Simulation summary

BaSr₅O₆ [C2/m]
functional: PET-MAD-S 1.6 (machine-learned potential)
cell volume V (24 atoms): 428.8 Å³